According to PBEsol+DMFT, NbN (space group Fm-3m) has an electronic heat capacity coefficient γ of 2.420 mJ/(mol K²). Experiment gives NbN (phase not stated) a Sommerfeld coefficient of 2.6 mJ/(mol K²) (low-temperature specific heat).
According to r²SCAN, Pt₂Cu₅Ge (space group Pbam, No. 55) has an energy above hull of 15 meV/atom, a cohesive energy of 4.52 eV/atom, a states at Fermi level of 0.36 per eV per atom, an unenhanced Sommerfeld coefficient of 6.72 mJ/(mol K²), a density of 12.57 g/cm³ and a formation energy with spin-orbit coupling of -0.173 eV/atom.
According to PBEsol+DMFT, Ca₂ZnCuO₄ (space group Cmmm, No. 65) has an electronic heat capacity coefficient γ of 1.760 mJ/(mol K²).
At the PBEsol+DMFT level, LaCo₂Ge₂ (space group I4/mmm, No. 139) shows an electronic heat capacity coefficient γ of 12.680 mJ/(mol K²).
According to r²SCAN, Co₂SbTe₃ (space group Pm, No. 6) has an energy above hull of 8 meV/atom, a cohesive energy of 3.30 eV/atom, a states at Fermi level of 0.31 per eV per atom, an unenhanced Sommerfeld coefficient of 4.44 mJ/(mol K²), a density of 7.98 g/cm³ and a formation energy with spin-orbit coupling of -0.159 eV/atom.
At the PBEsol+DMFT level, Ti2W4CN5 (space group P3m1) shows an electronic heat capacity coefficient γ of 14.29 mJ/(mol K²).
According to PBEsol+DMFT, Ir₂RhPt (space group I4̄m2, No. 119) has an electronic heat capacity coefficient γ of 10.436 mJ/(mol K²).
According to PBEsol+DMFT, RuBi₂O₆ (space group C2/m, No. 12) ((100) plane strained biaxially by +0.8%) has an electronic heat capacity coefficient γ of 6.381 mJ/(mol K²).
According to r²SCAN, KPtF6 (space group R-3m) has an energy above hull of 0.0 meV/atom, a cohesive energy of 3.40 eV/atom, a states at Fermi level of 0.62 per eV per atom, an unenhanced Sommerfeld coefficient of 11.76 mJ/(mol K²), a density of 4.88 g/cm³ and a formation energy with spin-orbit coupling of -1.972 eV/atom.
At the r2SCAN+rVV10 level, V₂Te₉ (space group C2/c, No. 15) shows an isochoric heat capacity (50 K) of 135 J/(mol K), an isochoric heat capacity (100 K) of 209 J/(mol K), an isochoric heat capacity (200 K) of 253 J/(mol K), an isochoric heat capacity (298 K) of 264 J/(mol K), an isochoric heat capacity (600 K) of 272 J/(mol K) and an isochoric heat capacity (1000 K) of 274 J/(mol K).
At the PBEsol+DMFT level, SnV₃S₅Te₃ (space group P3m1, No. 156) shows an electronic heat capacity coefficient γ of 60.19 mJ/(mol K²).
At the PBEsol+DMFT level, V2WRe2 (space group R-3m) shows an electronic heat capacity coefficient γ of 6.200 mJ/(mol K²).
At the PBEsol+DMFT level, Ti₃CrCN (space group Amm2, No. 38) shows an electronic heat capacity coefficient γ of 14.358 mJ/(mol K²).
At the PBEsol+DMFT level, Ru₂Ir₂Co (space group Immm, No. 71) shows an electronic heat capacity coefficient γ of 16.770 mJ/(mol K²).
At the r²SCAN level, Hf₂ZrNi₄Ge₄ (space group Immm, No. 71) shows an energy above hull of 0.0 meV/atom, a cohesive energy of 5.50 eV/atom, a states at Fermi level of 0.27 per eV per atom, an unenhanced Sommerfeld coefficient of 6.9 mJ/(mol K²), a density of 9.95 g/cm³ and a formation energy with spin-orbit coupling of -0.724 eV/atom.
According to PBEsol+DMFT at 600 K with a fixed double counting, Nb₂CoB₂ (space group P4/mbm, No. 127) has a magnetic ions' share of the states at the poorer edge of the gap by DMFT, taken as 0 if there is no gap or a wide band sets it of 0.00 % and an electronic heat capacity coefficient by DMFT of 59.65 mJ/(mol K²).